Calculated properties

Calculations on NaPuSnCl6 (P-31c) with r2SCAN+rVV10 yield an E above hull of 63 meV per atom, an E_coh per atom of 3.74 eV/atom, a mass density of 3.90 g/cc and an E_form (SOC) of -1.925 eV/atom. Calculations on Co2Ni2Cu3 (Imm2) (at 8 GPa) with optB88-vdW yield a density of electronic states g(E) within roughly 0.2 eV on either side of the Fermi level of 1.039 states/eV per atom, a spin polarization ratio near the Fermi energy of -67.29 % and a largest local spin magnetic moment μ_spin of 1.498 μB. With PET-MAD-S 1.6 (machine-learned potential), we obtain for Y2TaNbSn2 (P-4m2) (+3% shear deformation between [110] and [001]) a total energy per atom referenced to zero strain of 2.811 meV per atom and a shear stress of 1.282 GPa. With DFT-r2SCAN, we obtain for the (110) face of Zr2NbAu (P4/mmm) (slab thickness = 7.3 Å) an electron work function of 4.08 eV. With DFT-r2SCAN, we obtain for MgRh2Sn (Fm-3m) a volume-specific absorption cross-section σ_abs/V of a small sphere in H₂O (400–700 nm) of 18 μm²/μm³ and a volume-specific absorption cross-section σ_abs/V of a small sphere in H₂O (700–1350 nm) of 7.4 μm²/μm³. Calculations on LaScS3 (Pnma) with DFT-r2SCAN yield a phonon free energy at 50 K of 36 meV per atom, a phonon free energy at 100 K of 33 meV per atom, a phonon free energy at 200 K of 16 meV per atom, a phonon free energy at 298 K of -10 meV per atom, a phonon free energy at 600 K of -135 meV per atom and a phonon free energy at 1000 K of -358 meV per atom. Calculations on Al replacing Be in chalcopyrite BeGeAs2 (in the growth regime where the defect forms most readily) with r2SCAN with HSE06 band edges yield a formation energy at the VBM for charge state +1 of -0.06 eV and a formation energy at the VBM for charge state 0 of 1.20 eV. Calculations on the (001) face of (H3O)CdCl3 (Pnma) (terminated by H over O, from the bulk band edges) with DFT-HSE06 yield a surface electron affinity (EA) of 2.36 eV. Calculations on PtP2O7 (P21/c) with DFT-HSE06 yield an electronic part of the relative permittivity (εel) of 3.52, a RI of 1.88, a Δn of 0.132, a sub-bandgap reflectance of 0.093 and an electronic polarizability volume of 13.3 Å³ per formula unit. With r2SCAN+U, we obtain for Mn3Nb6O11 (P-3m1) (T/K = 600) an a-axis lattice thermal conductivity of a single 100 nm grain of 4.2 W m-1 K-1, a lattice thermal conductivity along the b axis within a single 100 nm grain of 4.2 W m-1 K-1 and a c-axis lattice thermal conductivity of a single 100 nm grain of 3.1 W m-1 K-1. With DFT-r2SCAN, we obtain for Sc2Ni6Al (P-3m1) a ρλ along the worst axis of 18.4 ×10⁻¹⁶ Ω m². Calculations on Ti2Si3 (Pmmn) with DFT-r2SCAN yield an elastic shear modulus of 106 GPa and an elastic modulus (E) of 254 GPa.